First-principles data

At the r²SCAN+SOC level, GeAsTe3 (space group P-31m, trigonal) (remark: The undoped crystal's own electrons and holes change the coefficient by 10 μV/K or more up to 10¹⁹ per cm³ at 600 K and up to 10²⁰ at 900 K, and the second set's often at heavier doping and lower temperature too. Those values, of which some even have their sign reversed, hang on the gap, and on giving electrons and holes the same relaxation time. r2SCAN usually makes a gap too narrow. HSE06 gives these bands a gap of 0.53 eV) shows a undoped conductivity over relaxation time (a, 300 K) of 0.0041 ×10¹⁸ per Ω m s, a undoped conductivity over relaxation time (a, 600 K) of 0.27 ×10¹⁸ per Ω m s, a undoped conductivity over relaxation time (a, 900 K) of 1.4 ×10¹⁸ per Ω m s, a undoped conductivity over relaxation time (c, 300 K) of 0.0016 ×10¹⁸ per Ω m s, a undoped conductivity over relaxation time (c, 600 K) of 0.15 ×10¹⁸ per Ω m s and a undoped conductivity over relaxation time (c, 900 K) of 0.91 ×10¹⁸ per Ω m s.
According to HSE06+SOC, Bi4Te5S (space group Cm, monoclinic) has a undoped conductivity over relaxation time (best conducting, 300 K) of 0.92 ×10¹⁸ per Ω m s, a undoped conductivity over relaxation time (best conducting, 600 K) of 4.1 ×10¹⁸ per Ω m s, a undoped conductivity over relaxation time (best conducting, 900 K) of 8.3 ×10¹⁸ per Ω m s, a undoped conductivity over relaxation time (second, 300 K) of 0.74 ×10¹⁸ per Ω m s, a undoped conductivity over relaxation time (second, 600 K) of 3.5 ×10¹⁸ per Ω m s and a undoped conductivity over relaxation time (second, 900 K) of 7.2 ×10¹⁸ per Ω m s.
At the HSE06+SOC level, Zn2Sn2SbP3 (space group C2, monoclinic) shows a undoped conductivity over relaxation time (best conducting, 600 K) of 0.00019 ×10¹⁸ per Ω m s, a undoped conductivity over relaxation time (best conducting, 900 K) of 0.010 ×10¹⁸ per Ω m s, a undoped conductivity over relaxation time (second, 600 K) of 0.00014 ×10¹⁸ per Ω m s, a undoped conductivity over relaxation time (second, 900 K) of 0.0079 ×10¹⁸ per Ω m s, a undoped conductivity over relaxation time (third, 600 K) of 0.00010 ×10¹⁸ per Ω m s and a undoped conductivity over relaxation time (third, 900 K) of 0.0056 ×10¹⁸ per Ω m s.
At the HSE06+SOC level, RbAuBr3 (space group C2/m, monoclinic) shows a undoped conductivity over relaxation time (best conducting, 600 K) of 0.013 ×10¹⁸ per Ω m s, a undoped conductivity over relaxation time (best conducting, 900 K) of 0.26 ×10¹⁸ per Ω m s, a undoped conductivity over relaxation time (second, 600 K) of 0.0093 ×10¹⁸ per Ω m s, a undoped conductivity over relaxation time (second, 900 K) of 0.17 ×10¹⁸ per Ω m s, a undoped conductivity over relaxation time (third, 600 K) of 0.00065 ×10¹⁸ per Ω m s and a undoped conductivity over relaxation time (third, 900 K) of 0.012 ×10¹⁸ per Ω m s.